compound  space group  theory  remark  result  measured
rubidium nickel iodide (RbNiI₃)  P6₃/mmc, hexagonal  r2SCAN+U+rVV10  -  θCW -85 K  -
magnesium scandium chromium sulfide (Mg₂Sc₃CrS₈)  R3̄m, rhombohedral  r²SCAN  -  θCW -26 K  -
Y5V2O12  C2/m  r2SCAN+U  -  θCW 607 K  -
cesium silver iron bromide (CsAgFe₂Br₈)  P3̄, trigonal  r2SCAN+U+rVV10  -  θCW -66 K  -
V₄CSe₅  C2/m, monoclinic  r²SCAN  With all its spins parallel, the crystal lies 75 meV per spin above this order in r2SCAN, which is far less than in the model. So its spins don't follow the model, and none of these values can be relied on  θCW -624 K  -
potassium cobalt rhodium chloride (KCoRhCl₆)  C2, monoclinic  r2SCAN+U+rVV10  -  θCW -0.86 K  -
copper nickel oxide (Cu₂NiO₄)  I4₁/a, tetragonal  r2SCAN+U  -  θCW -40 K  -
titanium fluoride (TiF₃)  Cmmm, orthorhombic  r2SCAN+U  -  θCW -69 K  TiF3 (VF3 type, R-3c): Curie-Weiss temperature = -75 K
cesium manganese bromide (CsMnBr₃)  P6₃/mmc, hexagonal  r2SCAN+U+rVV10  -  θCW -105 K  Curie-Weiss temperature = -167 K (CsNiCl3 type, from 195 to 297 K data, magnetic susceptibility)
MgFe(SeO₄)₂  I4̄m2, tetragonal  r2SCAN+U  -  θCW -25 K  -
lanthanum manganese aluminum selenide (La₃MnAlSe₇)  P6₃, hexagonal  r²SCAN  -  θCW -332 K; minimum magnon velocity v_min 1.3 km/s  -
manganese scandium tantalum oxide (Mn₂ScTaO₆)  P2₁/c, monoclinic  r2SCAN+U  -  θCW -84 K  -
lithium palladium iridium oxide (Li₄PdIrO₆)  C2, monoclinic  r²SCAN  -  θCW 18 K  -
rubidium chromium sulfide (RbCr₃S₃)  P6₃/m, hexagonal  r²SCAN  -  θCW -1440 K; max. magnon speed 70 km/s  -
manganese hafnium bromide (MnHfBr₆)  P3̄1c, trigonal  r2SCAN+U+rVV10  -  θCW -3.0 K  -
Rb2AgGdCl6  Fm-3m  r2SCAN+rVV10  -  θCW -0.74 K  -
FeAlO(PO₄)  P2₁/c, monoclinic  r2SCAN+U  -  θCW 0.83 K  -
SnVF4  C2/c  r2SCAN+U  -  θCW -45 K  -
sodium technetium fluoride (Na₂TcF₆)  P3̄m1, trigonal  r²SCAN  -  θCW -14 K  -
MnSb₂F₁₂  P1̄, triclinic  r2SCAN+U+rVV10  -  θCW -9.1 K  -
MnSiF6  P21/c  r2SCAN+U  -  θCW -2.7 K  -
GdTiO₃Cl  C2/m, monoclinic  r²SCAN  -  θCW -0.76 K  -
Ba₃ReO₅Cl₂  Cmcm, orthorhombic  r²SCAN  -  θCW -8.7 K  -
C₁₆H₈MnN₁₀O₄  P2₁/c, monoclinic  r2SCAN+rVV10  -  θCW -0.78 K  -